With r2SCAN meta-GGA, we obtain for monoclinic Ag2TeS3 (Cc) a total-energy difference E(nonpolar reference) − E(polar) of 69.0 meV/atom. With r2SCAN meta-GGA, we obtain for monoclinic AgAsO2 (C2) a total-energy difference E(nonpolar reference) − E(polar) of 58.9 meV/atom.